First-principles data

r²SCAN gives Au1 Ca3 Pd2 (No. 123) a ρλ product along the least favorable axis of 21.6 ×10⁻¹⁶ Ω m².
r²SCAN predicts that B1 C1 Co1 Sc1 (No. 129) has a ρλ product along the least favorable axis of 84.4 ×10⁻¹⁶ Ω m².
r²SCAN gives Li6 Mg3 Tl1 (No. 11) a ρλ product along the least favorable axis of 18.8 ×10⁻¹⁶ Ω m².
r²SCAN gives Ba1 Cu2 Ga3 (No. 63) a ρλ product along the least favorable axis of 66.1 ×10⁻¹⁶ Ω m².
r²SCAN gives Ga1 Ir2 Ni5 Si2 (No. 127) a ρλ product along the least favorable axis of 28.7 ×10⁻¹⁶ Ω m² and a degree of spin polarization of the current of -5 %.
r²SCAN gives ZrIrAs (Imm2) a ρλ product along the least favorable axis of 24.8 ×10⁻¹⁶ Ω m².
r²SCAN predicts that Cu1 Ru4 Sc5 (No. 123) has a ρλ product along the least favorable axis of 11.2 ×10⁻¹⁶ Ω m².
r2SCAN+rVV10 gives Se8 Sr1 Zr4 (No. 166) a ρλ product along the least favorable axis of 239 ×10⁻¹⁶ Ω m².
r2SCAN+rVV10 predicts that PtRh2Te6 (P-31m) has a ρλ product along the least favorable axis of 25.6 ×10⁻¹⁶ Ω m².
r²SCAN gives Ga2 Ni1 Rh1 Sr1 (No. 119) a ρλ product along the least favorable axis of 23.8 ×10⁻¹⁶ Ω m².
r²SCAN gives V4GaC2 (Cmcm) a ρλ product along the least favorable axis of 35.7 ×10⁻¹⁶ Ω m².
r²SCAN predicts that Ga3 In2 Zn1 (No. 8) has a ρλ product along the least favorable axis of 13.9 ×10⁻¹⁶ Ω m².
r²SCAN predicts that Au1 Pd1 Zr2 (No. 26) has a ρλ product along the least favorable axis of 21.5 ×10⁻¹⁶ Ω m² and a degree of spin polarization of the current of 0.0 %.
r2SCAN+rVV10 gives As2 La6 Se3 Si1 (No. 12) a ρλ product along the least favorable axis of 27.7 ×10⁻¹⁶ Ω m².
r²SCAN gives Bi2 In7 Sn3 (No. 10) a ρλ product along the least favorable axis of 12.5 ×10⁻¹⁶ Ω m².
r²SCAN gives Ga1 Rh2 Sr2 Zn1 (No. 72) a ρλ product along the least favorable axis of 59.4 ×10⁻¹⁶ Ω m².
r²SCAN gives Au2 Ca6 Ga1 (No. 69) a ρλ product along the least favorable axis of 42.4 ×10⁻¹⁶ Ω m².
r²SCAN gives Al1 In4 La5 (No. 123) a ρλ product along the least favorable axis of 47.8 ×10⁻¹⁶ Ω m².
r²SCAN gives O1 Ti3 (No. 149) a ρλ product along the least favorable axis of 45.0 ×10⁻¹⁶ Ω m².
r²SCAN predicts that Al6 La1 Pt3 (No. 11) has a ρλ product along the least favorable axis of 52.3 ×10⁻¹⁶ Ω m².
r²SCAN gives Ba1 Cu1 Ge2 Si1 Sr1 (No. 69) a ρλ product along the least favorable axis of 149 ×10⁻¹⁶ Ω m².
r²SCAN predicts that Al1 La2 Si2 (No. 55) has a ρλ product along the least favorable axis of 42.6 ×10⁻¹⁶ Ω m².
r2SCAN+rVV10 predicts that K2 Re1 S4 (No. 11) has a ρλ product along the least favorable axis of 187 ×10⁻¹⁶ Ω m² and a degree of spin polarization of the current of 100 %.
r²SCAN gives Sr5PtIn2 (Pbam) a ρλ product along the least favorable axis of 79.2 ×10⁻¹⁶ Ω m² and a degree of spin polarization of the current of 15 %.